Computed values

## Li$_3$TeI (space group P-3m1, #164)
HSE results
calculated energy band gap: 2.99 eV

## Cs$_2$LiSbBr$_6$ (space group Fm-3m, #225)
DD-RSH-CAM with spin-orbit coupling results
calculated energy band gap: 3.88 eV

## Nb$_2$Si$_2$CN (space group P4mm, #99)
GGA-PBEsol results
volume per atom: 11.4 Å³ per atom

## Al$_4$GeAs$_4$O$_{18}$ (space group Cmm2, #35), neutral V$_{\mathrm{O}}$ center, O-rich
r²SCAN results
energy of formation: 3.57 eV

## ScGaAlN3 (space group I4mm), +4.5% shear strain between [110] and [001]
HSEsol results
calculated E$_g$^dir: 1.818 eV

## anatase titanium dioxide, at 2.5 GPa
GGA-PBEsol results
calculated energy band gap: 2.05 eV
expt.: TiO2 (anatase, I41/amd) at ambient pressure: band gap 3.2 eV (bulk)

## TaGeSi (space group P4/nmm, #129)
WC results
electronic density of states near the Fermi level (within about 0.2 eV): 0.272 states/eV per atom

## Tl$_2$Cu$_2$O$_3$ (space group C2/m, #12)
r2SCAN+rVV10 results
magnetic moment: 0.00 μB per atom